First-principles data

formula, symmetry, system, theory, lowest optical phonon at the zone centre (negative if imaginary) [cm⁻¹]
Ga2Ag2Sc, No. 139, fixed YAg2Ga2 cell, HSE12s, 62.75